Al2 Cs2 O1 Se3 (space group P-1) / r2SCAN meta-GGA / volume of the unit cell 516.8 Å³ / number of atoms in the cell 16
ordered In$_{0.5}$Ga$_{0.5}$Te (space group P6$_{3}$mc) / r²SCAN+rVV10 / cell volume 265.1 Å³ / number of atoms in the cell 8
Al2 Te5 (space group P-1) / HSE06+D3 / volume of the conventional unit cell (7 atoms) 230.9 Å³
ordered YTe$_{0.5}$Se$_{0.5}$ (space group R3m) / PET-OMat-S (machine-learned potential) / unit-cell volume (hexagonal axes, 12 atoms) 320.0 Å³
LiS2 (space group P21/c) / rMS-RPBEl / volume of the conventional unit cell (Z = 4) 268.5 Å³
Ba4 Fe2 I5 Se4 (space group I4/m) / r2SCAN meta-GGA / conventional cell volume (Z = 2) 1054 Å³
Ga2 Mg1 (space group P6$_{3}$/mmc) / rev-vdW-DF2 / unit-cell volume 114.5 Å³ / number of formula units Z 2
Mo1 Pd2 (space group Cmcm) / SevenNet-l3i5 (machine-learned potential) / unit cell volume 182.5 Å³ / number of atoms in the cell 12
ε-GaTe / PET-OMAD-S+D3(BJ) (machine-learned potential) / unit cell volume 222.5 Å³ / number of formula units Z 4 / volume per atom 27.82 Å³
Pb2SeTe (space group P3m1) / PET-MAD-S 1.6 (machine-learned potential) / unit cell volume 161.8 Å³ / number of atoms in the cell 4 / volume per atom 40.46 Å³
LiTl2PbBr5 (space group Cmc21) / r²SCAN+rVV10 / cell volume V (36 atoms) 1123 Å³
Ga1 Sb1 Se2 Te1 (space group R3m) / MACE-MPA-0+D3(BJ) (machine-learned potential) / unit cell volume (hexagonal axes) 378.7 Å³ / number of formula units Z 3
As1 I6 Li1 Rb2 (space group I4) / r²SCAN+rVV10 / cell volume V (Z = 2) 760.6 Å³
Cr3 Ga1 N1 (space group P-4m2) / r2SCAN meta-GGA / volume of the conventional unit cell 62.70 Å³ / number of formula units Z 1
Al2 Fe3 Ga1 (space group P4/mmm) / HSE03 (remark: doubtful: it relaxed to a cell whose proportions differ from the given one's by over 8%) / cell volume V 81.99 Å³ / number of atoms in the cell 6
As1 Ba1 O2 Ta1 (space group P4/mmm) / DFT (PBEsol) / volume of the unit cell 88.35 Å³ / number of atoms in the cell 5
TiSi3C4 (space group P3m1) / DFT (PBEsol) / volume of the unit cell 87.77 Å³ / number of formula units Z 1
Fe2 P1 Si1 Sr1 (space group I4mm) / HSE06 hybrid DFT / unit cell volume 163.1 Å³ / number of atoms in the cell 10
As4 Be1 Si2 Zn1 (space group I-4) / SCAN0 / cell volume V (Z = 2) 316.5 Å³ / volume per atom 19.78 Å³
Au1 H1 O2 (space group Pmn2$_{1}$) / MACE-MPA-0 (machine-learned potential) (remark: doubtful: it relaxed to a cell whose proportions differ from the given one's by over 8%) / unit-cell volume 117.5 Å³ / number of formula units Z 2
Cu3Au-type Mn$_{3}$Ge / optB86b-vdW / unit cell volume 47.60 Å³ / number of atoms in the cell 4 / volume per atom 11.90 Å³
H4 I3 In1 N1 (space group Pmm2) / r²SCAN+rVV10 / cell volume 219.2 Å³ / number of formula units Z 1
Se1 Si2 (space group Cmcm) / DFT (PBEsol) / unit cell volume (Z = 4) 272.5 Å³
Ag3 Ge1 Mg4 (space group R-3m) / DFT (PBEsol) / cell volume V (hexagonal axes) 431.0 Å³ / number of atoms in the cell 24
Ge2 La6 Rh1 (space group P-62m) / r2SCAN meta-GGA / unit cell volume (Z = 1) 258.4 Å³
AgNi4Sn (space group F-43m) / HSE06 hybrid DFT / unit cell volume (Z = 4) 315.0 Å³
Ba1 Na4 Sb2 (space group R-3m) / r²SCAN+rVV10 / conventional cell volume (hexagonal axes) 652.9 Å³ / number of formula units Z 3 / volume per atom 31.09 Å³
Bi1 Rh2 Te3 (space group P-3m1) / r²SCAN+D4 / volume of the conventional unit cell 294.4 Å³ / number of formula units Z 2
S1 Se1 W1 (space group R3m) / DFT-LDA / volume of the unit cell (hexagonal axes, Z = 3) 163.3 Å³ / volume per atom 18.14 Å³
TiNiGe (space group P63/mmc) / r2SCAN meta-GGA / unit cell volume 81.78 Å³ / number of atoms in the cell 6
Be2 Cd1 Hg1 Te4 (space group I-42m) / PET-MAD-S 1.6 (machine-learned potential) / cell volume 455.0 Å³ / number of formula units Z 2
K2Sn4SeS7 (space group P1) / PET-OMAD-S (machine-learned potential) / cell volume 406.7 Å³ / number of formula units Z 1 / volume per atom 29.05 Å³